Computed values

- FeIr2Al4 in P4/mmm: DFT (r2SCAN) density of states within about 0.4 eV of the Fermi level 0.292 states/eV per atom
- Zn3Al2O6 in R3m: DFT (r2SCAN) volume 10.4 Å³ per atom
- LiSrPuCl6 in P-31c: r²SCAN+U magnetisation 0.23 T
- TiTe2 (0001) grown on Cu2O (111): r²SCAN+rVV10 (remark: this method failed a lab check: work of separation) work of separation 0.763 J/m²
- Sr2Zn2O2SeS in P3m1, electrons: r²SCAN+SOC Seebeck coefficient at 300 K (doping 1e+18 per cm³) -333 μV/K, Seebeck coefficient at 300 K (doping 1e+19 per cm³) -152 μV/K, Seebeck coefficient at 300 K (doping 1e+20 per cm³) -47 μV/K
- CaTiF6 in Fm-3m, holes: r²SCAN+SOC (remark: The holes are so heavy that they may hop rather than move in bands, which the calculation assumes) Seebeck coefficient at 300 K (doping 1e+18 per cm³) 839 μV/K, Seebeck coefficient at 300 K (doping 1e+19 per cm³) 641 μV/K, Seebeck coefficient at 300 K (doping 1e+20 per cm³) 442 μV/K, Seebeck coefficient at 300 K (doping 1e+21 per cm³) 243 μV/K
- inverse spinel MgGa2O4 in Imma, at 300 K: DFT (r2SCAN) lattice thermal conductivity (a) 32 W/(m K), lattice thermal conductivity (b) 29 W/(m K), lattice thermal conductivity (c) 28 W/(m K) [experimental value: MgGa2O4 (spinel, Fd-3m): thermal conductivity = 16.26 W/(m K) (single crystal, 298 K)]
- Na2EuF6 in Amm2: DFT (r2SCAN) magnetisation 0.53 T